1. orthorhombic InPd5 (Cmmm, no. 65): DFT (r2SCAN) bulk modulus B 169 GPa
2. monoclinic AuBa8Ni2 (C2/m, no. 12): DFT (r2SCAN) bulk modulus B 14 GPa
3. Zr2GaSi (P21/m): DFT (r2SCAN) bulk modulus B 134 GPa
4. cubic calcium metagermanate perovskite: AFQMC bulk modulus B 205 GPa [lab value: CaGeO3 (perovskite, Pnma): bulk modulus 198 GPa (isotropic aggregate)]
5. cubic CoTaTi2 (Fm-3m, no. 225): r2SCAN+rVV10 bulk modulus B 141 GPa
6. EuO (Fm-3m): PET-OMat, Reuss's bound at 300 K, on a structure that the potential relaxed and DFT didn't bulk modulus B 91 GPa [lab value: bulk modulus 92 GPa]
7. orthorhombic Pd2Si (palladium silicide) (Pnma, no. 62): DFT (r2SCAN) bulk modulus B 185 GPa
8. hexagonal GeRh3Sn2 (P-62m, no. 189): DFT (r2SCAN) bulk modulus B 152 GPa
9. cubic Eu (europium) (Im-3m, no. 229): revPBE+D3 bulk modulus B 15 GPa [lab value: Eu (bcc, Im-3m): bulk modulus 8.3 GPa (300 K)]
10. La3SnN (Pm-3m): r2SCAN+rVV10 bulk modulus B 77 GPa
11. orthorhombic Al2Ti3Zn2 (Cmmm, no. 65): DFT (PBEsol) bulk modulus B 121 GPa
12. orthorhombic AuOY3 (Cmcm, no. 63): DFT (r2SCAN) bulk modulus B 90 GPa